Simulation summary

Formula & Space group & System & Method & Surface electron affinity [eV] \\
\hline
SrMoSiO$_{5}$ & C2/c & (110) surface, top layer SiO, then O, from the bulk band edges & r²SCAN+U & 5.54 \\